| Crystal | Space group | Method | Result |
|---|---|---|---|
| Co₈Hf₃Mg | P3m1, #156 | r2SCAN | hull distance 26 meV/atom; cohesive energy 5.09 eV atom⁻¹; DOS at the Fermi level 1.02 per eV per atom; unenhanced Sommerfeld coefficient γ 28.8 mJ/(mol K²); calculated density 10.58 g cm⁻³; SOC-corrected formation energy -0.213 eV atom⁻¹ |
| Mg₂SnSrZn | I4mm, #107 | r2SCAN | hull distance 63 meV/atom; cohesive energy 2.38 eV atom⁻¹; DOS at the Fermi level 0.34 per eV per atom; unenhanced Sommerfeld coefficient γ 3.95 mJ/(mol K²); calculated density 4.12 g cm⁻³; SOC-corrected formation energy -0.388 eV atom⁻¹ |
| FrHTl | R-3m, #166 | r2SCAN+rVV10 | hull distance 0.0 meV/atom; DOS at the Fermi level 0.06 per eV per atom; unenhanced Sommerfeld coefficient γ 0.45 mJ/(mol K²); calculated density 7.18 g cm⁻³; SOC-corrected formation energy -0.179 eV atom⁻¹ |
| CuZn₄ | Cm, #8 | r2SCAN | hull distance 52 meV/atom; cohesive energy 1.98 eV atom⁻¹; DOS at the Fermi level 0.22 per eV per atom; unenhanced Sommerfeld coefficient γ 2.55 mJ/(mol K²); calculated density 7.51 g cm⁻³ |
| BaZnGaAl2 | I4mm | r2SCAN | hull distance 0.0 meV/atom; cohesive energy 3.08 eV atom⁻¹; DOS at the Fermi level 0.37 per eV per atom; unenhanced Sommerfeld coefficient γ 4.40 mJ/(mol K²); calculated density 4.88 g cm⁻³ |
| MoSi | Pnma, #62 | r2SCAN | hull distance 86 meV/atom; cohesive energy 5.49 eV atom⁻¹; DOS at the Fermi level 0.11 per eV per atom; unenhanced Sommerfeld coefficient γ 0.50 mJ/(mol K²); calculated density 7.36 g cm⁻³ |
| AgCoZr₄ | P4/mcc, #124 | r2SCAN | hull distance 65 meV/atom; cohesive energy 5.15 eV atom⁻¹; DOS at the Fermi level 1.00 per eV per atom; unenhanced Sommerfeld coefficient γ 14.16 mJ/(mol K²); calculated density 7.40 g cm⁻³ |
| Sn3Te2S | C2/c | r2SCAN+rVV10 | hull distance 68 meV/atom; cohesive energy 3.38 eV atom⁻¹; DOS at the Fermi level 0.002 per eV per atom; unenhanced Sommerfeld coefficient γ 0.030 mJ/(mol K²); calculated density 6.09 g cm⁻³; SOC-corrected formation energy -0.282 eV atom⁻¹ |